With r2SCAN, we obtain for Br<sub>12</sub>Os<sub>2</sub>Tl<sub>5</sub> (P-1, no. 2) an average on-site plus induced spin moment μ<sub>s</sub> per Os of 0.10 μB.

With r2SCAN with HSE06 band edges, we obtain for Al on Sn's site in SnS2 (Fd-3m) (in the growth that favours it most) a defect formation energy at the valence band maximum (q = +1) of 0.68 eV, a defect formation energy at the valence band maximum (q = 0) of 1.18 eV and a defect formation energy at the valence band maximum (q = -1) of 1.89 eV.

With r2SCAN, we obtain for La<sub>4</sub>Pt (I4/m, no. 87) a mean Bader effective charge Q<sub>B</sub> of La of 0.54 e and a mean Bader effective charge Q<sub>B</sub> of Pt of -2.16 e.

Calculations on Ca<sub>2</sub>InO<sub>6</sub>Sb (C2/m, no. 12) (-0.8% biaxial strain in the (100) plane) with PBEsol yield an energy difference ΔE with respect to the unstrained lattice of 1.496 meV per atom and a mean in-plane stress (negative in compression) of -2.394 GPa.

Calculations on CrRhTaTi (F-43m, no. 216) with r2SCAN yield a 3d-projected electron count per Ti site in the occupied bands of 2.8, a mean energy of the filled titanium 3d states measured from the Fermi level of -2.29 eV, a 5d-projected electron count per Ta site in the occupied bands of 3.9, a mean energy of the filled tantalum 5d states measured from the Fermi level of -2.89 eV, a 3d-projected electron count per Cr site in the occupied bands of 5.4 and a mean energy of the filled chromium 3d states measured from the Fermi level of -1.45 eV.

Calculations on Li<sub>2</sub>SiTe<sub>4</sub>Zn (I-4, no. 82) with PBEsol yield a harmonic mean of the directional hole effective masses of 0.354 m₀, a Hill shear modulus of 11.85 GPa, a Hill-averaged Young's modulus of 31.50 GPa, a c<sub>11</sub> of 42.74 GPa and a c<sub>12</sub> of 21.28 GPa.

Calculations on Ge/Pt site exchange in Ge<sub>4</sub>La<sub>3</sub>Pt<sub>2</sub>Zn<sub>2</sub> (Immm, no. 71) (charge: 0) with r2SCAN yield a defect formation energy E<sub>form</sub> of a closely spaced antisite pair of 0.08 eV.

Calculations on La2NiCu3Ga4 (P-4m2) with r2SCAN yield a modulus of rigidity (G) of 22.8 GPa, a Young modulus of 63.5 GPa, a lateral contraction ratio ν of 0.39, a D<sub>calc</sub> of 7.39 g cm⁻³ and a bulk modulus of 94.8 GPa.

Calculations on interstitial As in zinc blende indium(III) arsenide (F-43m, no. 216) (in the growth that favours it most) with r2SCAN+rVV10 with HSE06 band edges yield a formation energy with the Fermi level at midgap of 2.53 eV.

Calculations on a H interstitial defect in Ba<sub>2</sub>S<sub>4</sub>Ti (P2<sub>1</sub>/m, no. 11) (in the growth that favours it most) with r2SCAN+rVV10 with HSE06 band edges yield a defect formation energy at the valence band maximum (q = +1) of -0.22 eV, a defect formation energy at the valence band maximum (q = 0) of 2.25 eV and a defect formation energy at the valence band maximum (q = -1) of 3.93 eV.

Calculations on KNi<sub>3</sub>O<sub>11</sub>P<sub>3</sub> (P2<sub>1</sub>/c, no. 14) with r2SCAN+U (remark: the magnetic order is undecided) yield a magnetic moment of 0.00 μ_B/atom.

With r2SCAN, we obtain for Ba4Ag5Au2 (P2/m) a reflectivity for light of wavelength 450 nm of 45 %, a reflectivity for light of wavelength 550 nm of 52 %, a reflectivity for light of wavelength 633 nm of 53 % and a reflectivity for light of wavelength 650 nm of 53 %.

With r2SCAN+rVV10 with HSE06 band edges, we obtain for tetragonal LaOF (001) with a cubic CaS (100) overlayer, lattice match 2 a valence-band offset (film minus the substrate) of 1.59 eV and a conduction-band offset (film minus the substrate) of -1.41 eV.

With r2SCAN, we obtain for Li<sub>2</sub>N<sub>4</sub>PV (I-4, no. 82) an effective hole mass parallel to the ab plane of 2.5 m₀ and a hole effective mass along [001] of 1.7 m₀.

Calculations on La<sub>3</sub>P<sub>2</sub>S (Immm, no. 71) with WC yield a lowest ω<sub>opt</sub>(Γ) (< 0 if imaginary) of 104.2 cm⁻¹.

Calculations on NbFe3 (Pm-3m) with PBEsol+DMFT yield a highest long-lived on-site d-electron moment in the paramagnetic (PM) phase of 0.766 μB, a maximum short-time (τ = 0) d-shell moment of 1.913 μB and a quasiparticle mass enhancement 1/Z of 2.091.

Calculations on Co<sub>2</sub>Ni<sub>13</sub> (P-1, no. 2) with r2SCAN yield a V/N of 10.5 Å³ per atom.

Calculations on a N-on-O substitution in tetragonal barium molybdate(VI) with r2SCAN with HSE06 band edges yield a ZPL position for electron capture by a center of charge 0 of 3.03 eV, a lattice relaxation energy for electron capture by the 0 charge state of 0.96 eV, an average phonon energy for electron capture in charge state 0 of 73 meV, a luminescence band maximum for radiative capture of an electron by the defect with charge 0 of 2.07 eV and a 300 K emission peak width (FWHM) for capture of a CBM electron by the 0 charge state of 0.66 eV.

With HSE06, we obtain for ReSn4 (Fmmm) (on the lattice of MnSn4) a theoretical band gap of 0.00 eV.

Calculations on Br<sub>7</sub>INb<sub>3</sub> (P3m1, no. 156) with r2SCAN+rVV10 yield a conduction-band effective mass of 6.90 m₀.

With r2SCAN+rVV10, we obtain for Ba<sub>3</sub>OTe<sub>2</sub> (Pnma, no. 62) (at 300 K) a phononic part of the thermal conductivity of 1.2 W/m·K, a κ<sub>L</sub> (isotopically pure) of 1.2 W/m·K, a lattice thermal conductivity at a grain size of 100 nm of 0.94 W/m·K, a lattice thermal diffusivity of 1.1 mm²/s, an isochoric heat capacity Cv of 1.10 MJ/(m³ K) and a heat-capacity-weighted mean anharmonic linewidth relative to frequency (%) of 2.3.

With r2SCAN, we obtain for HfNi<sub>2</sub>P<sub>2</sub> (P-3m1, no. 164) a V/N of 14.1 Å³ per atom.

With r2SCAN, we obtain for In<sub>4</sub>Pd<sub>2</sub>Tb<sub>5</sub> (Pbam, no. 55) a density of states at the Fermi energy of 0.57 per eV per atom.

Calculations on TiMoAs (P-62m) with r2SCAN yield a plasma frequency of 2.23 eV, an RMS Fermi velocity of 2.94 ×10⁵ m/s, a bulk resistivity × electron mean free path of 31.5 ×10⁻¹⁶ Ω m², a plasma frequency along the direction where it is lowest of 1.74 eV, a maximum Drude plasma frequency of 2.98 eV and a product of bulk resistivity and mean free path (ρ<sub>0λ</sub>) along the optimal axis of 17.7 ×10⁻¹⁶ Ω m².